Simulation summary

PET-OMat-S (machine-learned potential) predicts that La2Cu2In [Immm] has a volume of the unit cell (10 atoms) of 239.8 Å³.

PBE+D3(BJ) predicts that Ta$_{3}$WSe$_{8}$ [Imm2, #44] has a unit-cell volume of 504.3 Å³ and a number of atoms in the cell of 24.